DFT results

| formula | space group | functional | maximum spin moment within an atomic sphere [μB] |
|---|---|---|---|
| NiTa$_4$S$_8$ | P$\bar{3}$m1, trigonal | r²SCAN+rVV10 | 0.88 |